Task: estimate the r2SCAN+U result for Co1 Li8 O6 in P63cm (at T = 300 K).
Answer: lattice thermal conductivity within one 100 nm grain (a) 5.2 W/(m K), lattice thermal conductivity within one 100 nm grain (b) 5.2 W/(m K) and lattice thermal conductivity within one 100 nm grain (c) 4.5 W/(m K)

Q: What does r²SCAN give for Ba1 Nd2 O5 Zn1 in I4/mcm (at T = 300 K)?
A: The lattice thermal conductivity within one 100 nm grain (a) is 2.4 W/(m K), the lattice thermal conductivity within one 100 nm grain (b) is 2.4 W/(m K) and the lattice thermal conductivity within one 100 nm grain (c) is 2.5 W/(m K).

Q: What does r2SCAN+rVV10 give for Ba1 Sr1 Te4 in P4/nbm (at T = 300 K)?
A: The lattice thermal conductivity within one 100 nm grain (a) is 1.2 W/(m K), the lattice thermal conductivity within one 100 nm grain (b) is 1.2 W/(m K) and the lattice thermal conductivity within one 100 nm grain (c) is 1.0 W/(m K).

Task: estimate the r²SCAN result for Ag1 La1 O2 in P63/mmc (at T = 300 K).
Answer: lattice thermal conductivity within one 100 nm grain (a) 5.2 W/(m K), lattice thermal conductivity within one 100 nm grain (b) 5.2 W/(m K) and lattice thermal conductivity within one 100 nm grain (c) 7.4 W/(m K)

Q: What does r²SCAN give for Lu1 O2 Rb1 in R-3m (at T = 600 K)?
A: The lattice thermal conductivity within one 100 nm grain (a) is 4.1 W/(m K), the lattice thermal conductivity within one 100 nm grain (b) is 4.1 W/(m K) and the lattice thermal conductivity within one 100 nm grain (c) is 1.9 W/(m K).

Task: estimate the r2SCAN+U result for Ni1 O6 Se1 Zn2 in C2/c (at T = 300 K).
Answer: lattice thermal conductivity within one 100 nm grain (a) 3.8 W/(m K), lattice thermal conductivity within one 100 nm grain (b) 5.7 W/(m K) and lattice thermal conductivity within one 100 nm grain (c) 7.0 W/(m K)

Q: What does r²SCAN give for zircon-type SmVO4 (at T = 600 K)?
A: The lattice thermal conductivity within one 100 nm grain (a) is 3.2 W/(m K), the lattice thermal conductivity within one 100 nm grain (b) is 3.2 W/(m K) and the lattice thermal conductivity within one 100 nm grain (c) is 4.2 W/(m K).

Q: What does r²SCAN give for CuTa2O6 in P-1 (at 300 K)?
A: The lattice thermal conductivity within one 100 nm grain (a) is 8.2 W/(m K), the lattice thermal conductivity within one 100 nm grain (b) is 6.6 W/(m K) and the lattice thermal conductivity within one 100 nm grain (c) is 6.0 W/(m K).

Q: What does r²SCAN give for Hg1 Mg1 S2 in Pmc21 (at T = 300 K)?
A: The lattice thermal conductivity within one 100 nm grain (a) is 2.4 W/(m K), the lattice thermal conductivity within one 100 nm grain (b) is 0.66 W/(m K) and the lattice thermal conductivity within one 100 nm grain (c) is 0.96 W/(m K).

Task: estimate the r²SCAN result for O5 Se2 Ti2 Y2 in I4/mmm (at T = 300 K).
Answer: lattice thermal conductivity within one 100 nm grain (a) 5.9 W/(m K), lattice thermal conductivity within one 100 nm grain (b) 5.9 W/(m K) and lattice thermal conductivity within one 100 nm grain (c) 1.7 W/(m K)

Task: estimate the r2SCAN+rVV10 result for Ca1 Ga2 Te4 in Cccm (at T = 300 K).
Answer: lattice thermal conductivity within one 100 nm grain (a) 1.6 W/(m K), lattice thermal conductivity within one 100 nm grain (b) 0.83 W/(m K) and lattice thermal conductivity within one 100 nm grain (c) 0.77 W/(m K)

Task: estimate the r²SCAN result for In1 Mn1 S4 Sc1 in Imma (at T = 300 K).
Answer: lattice thermal conductivity within one 100 nm grain (a) 2.4 W/(m K), lattice thermal conductivity within one 100 nm grain (b) 3.0 W/(m K) and lattice thermal conductivity within one 100 nm grain (c) 2.4 W/(m K)

Q: What does r²SCAN give for Ca2ScAlS5 in Cmc21 (at 600 K)?
A: The lattice thermal conductivity within one 100 nm grain (a) is 1.9 W/(m K), the lattice thermal conductivity within one 100 nm grain (b) is 0.70 W/(m K) and the lattice thermal conductivity within one 100 nm grain (c) is 0.71 W/(m K).

Task: estimate the r2SCAN+U result for Fe1 O5 Sc1 Sr2 in Cmc21 (at T = 600 K).
Answer: lattice thermal conductivity within one 100 nm grain (a) 3.0 W/(m K), lattice thermal conductivity within one 100 nm grain (b) 1.6 W/(m K) and lattice thermal conductivity within one 100 nm grain (c) 1.5 W/(m K)

Q: What does r²SCAN give for Fe2Se3 in C2/m (at 300 K)?
A: The lattice thermal conductivity within one 100 nm grain (a) is 0.69 W/(m K), the lattice thermal conductivity within one 100 nm grain (b) is 1.1 W/(m K) and the lattice thermal conductivity within one 100 nm grain (c) is 0.76 W/(m K).

Task: estimate the r2SCAN+U result for Al1 O3 V1 in P21/m (at T = 600 K).
Answer: lattice thermal conductivity within one 100 nm grain (a) 6.9 W/(m K), lattice thermal conductivity within one 100 nm grain (b) 11 W/(m K) and lattice thermal conductivity within one 100 nm grain (c) 6.3 W/(m K)

Q: What does r2SCAN+rVV10 give for ZnIn2Te2Se2 in P1 (at 600 K)?
A: The lattice thermal conductivity within one 100 nm grain (a) is 1.3 W/(m K), the lattice thermal conductivity within one 100 nm grain (b) is 1.4 W/(m K) and the lattice thermal conductivity within one 100 nm grain (c) is 1.5 W/(m K).

Q: What does r²SCAN give for Al2 C3 N6 in R-3c (at T = 600 K)?
A: The lattice thermal conductivity within one 100 nm grain (a) is 5.0 W/(m K), the lattice thermal conductivity within one 100 nm grain (b) is 5.0 W/(m K) and the lattice thermal conductivity within one 100 nm grain (c) is 7.5 W/(m K).

Task: estimate the r²SCAN result for Au2 Ba1 Ge1 S4 in C2221 (at T = 300 K).
Answer: lattice thermal conductivity within one 100 nm grain (a) 1.4 W/(m K), lattice thermal conductivity within one 100 nm grain (b) 0.45 W/(m K) and lattice thermal conductivity within one 100 nm grain (c) 0.45 W/(m K)

Q: What does r²SCAN give for cobaltite (CoAsS) (at T = 600 K)?
A: The lattice thermal conductivity within one 100 nm grain (a) is 9.3 W/(m K), the lattice thermal conductivity within one 100 nm grain (b) is 8.0 W/(m K) and the lattice thermal conductivity within one 100 nm grain (c) is 10 W/(m K).

Task: estimate the r2SCAN+rVV10 result for Nb4SiTe4 in Pbam (at 600 K) (remark: metallic, and in good metals electrons carry most of the heat; the lattice part leaves out scattering by electrons, so may be too high).
Answer: lattice thermal conductivity within one 100 nm grain (a) 0.31 W/(m K), lattice thermal conductivity within one 100 nm grain (b) 0.33 W/(m K) and lattice thermal conductivity within one 100 nm grain (c) 6.9 W/(m K)

Task: estimate the r²SCAN result for Al4 S7 Sr1 in Pmn21 (at T = 300 K).
Answer: lattice thermal conductivity within one 100 nm grain (a) 0.63 W/(m K), lattice thermal conductivity within one 100 nm grain (b) 1.1 W/(m K) and lattice thermal conductivity within one 100 nm grain (c) 1.2 W/(m K)

Q: What does r2SCAN+rVV10 give for Cl7 Dy2 K1 in P21/c (at T = 300 K)?
A: The lattice thermal conductivity within one 100 nm grain (a) is 0.69 W/(m K), the lattice thermal conductivity within one 100 nm grain (b) is 0.58 W/(m K) and the lattice thermal conductivity within one 100 nm grain (c) is 0.28 W/(m K).

Q: What does r²SCAN give for α-CuNb2O6 (at T = 300 K)?
A: The lattice thermal conductivity within one 100 nm grain (a) is 4.4 W/(m K), the lattice thermal conductivity within one 100 nm grain (b) is 2.2 W/(m K) and the lattice thermal conductivity within one 100 nm grain (c) is 2.7 W/(m K).

Task: estimate the r2SCAN+U result for O6 Rb3 Sr2 U1 in C2/m (at T = 300 K).
Answer: lattice thermal conductivity within one 100 nm grain (a) 2.6 W/(m K), lattice thermal conductivity within one 100 nm grain (b) 2.4 W/(m K) and lattice thermal conductivity within one 100 nm grain (c) 1.9 W/(m K)

Task: estimate the r2SCAN+U result for Cr2 O4 Ti1 in I41/amd (at T = 300 K).
Answer: lattice thermal conductivity within one 100 nm grain (a) 9.0 W/(m K), lattice thermal conductivity within one 100 nm grain (b) 9.0 W/(m K) and lattice thermal conductivity within one 100 nm grain (c) 1.2 W/(m K)

Task: estimate the r2SCAN+U result for F1 Fe1 O1 in P42/m (at T = 300 K).
Answer: lattice thermal conductivity within one 100 nm grain (a) 4.6 W/(m K), lattice thermal conductivity within one 100 nm grain (b) 4.6 W/(m K) and lattice thermal conductivity within one 100 nm grain (c) 9.1 W/(m K)

Task: estimate the r²SCAN result for Au1 F6 Zn1 in P21/c (at T = 300 K).
Answer: lattice thermal conductivity within one 100 nm grain (a) 2.8 W/(m K), lattice thermal conductivity within one 100 nm grain (b) 3.2 W/(m K) and lattice thermal conductivity within one 100 nm grain (c) 2.8 W/(m K)

Q: What does r²SCAN give for B1 Rb1 S3 in P21/c (at T = 300 K)?
A: The lattice thermal conductivity within one 100 nm grain (a) is 0.52 W/(m K), the lattice thermal conductivity within one 100 nm grain (b) is 0.47 W/(m K) and the lattice thermal conductivity within one 100 nm grain (c) is 1.7 W/(m K).

Task: estimate the r2SCAN+U result for gadolinite-(Y) (Y2Be2FeSi2O10) (at T = 600 K).
Answer: lattice thermal conductivity within one 100 nm grain (a) 2.8 W/(m K), lattice thermal conductivity within one 100 nm grain (b) 2.9 W/(m K) and lattice thermal conductivity within one 100 nm grain (c) 3.3 W/(m K)

Q: What does r²SCAN give for Bi1 Ir1 O8 Sc2 in Cmmm (at T = 300 K)?
A: The lattice thermal conductivity within one 100 nm grain (a) is 8.5 W/(m K), the lattice thermal conductivity within one 100 nm grain (b) is 7.3 W/(m K) and the lattice thermal conductivity within one 100 nm grain (c) is 15 W/(m K).

Task: estimate the r²SCAN result for O2 Ta1 in I41/a (at T = 300 K).
Answer: lattice thermal conductivity within one 100 nm grain (a) 4.1 W/(m K), lattice thermal conductivity within one 100 nm grain (b) 4.1 W/(m K) and lattice thermal conductivity within one 100 nm grain (c) 5.2 W/(m K)